| formula | symmetry | system | theory | DMFT gap in the paramagnetic phase [eV] | maximum persistent local magnetic moment along one axis in the paramagnetic state (DMFT) [Bohr magnetons] | highest DMFT-calculated instantaneous local moment along the quantization axis [Bohr magnetons] |
|---|---|---|---|---|---|---|
| Nb4Fe7Si | P-3m1 | double counting: fixed, bands: r2scan, kelvin: 600 | r2SCAN+DMFT at 600 K with a fixed double counting, paramagnetic | 0.0 | 0.75 | 1.92 |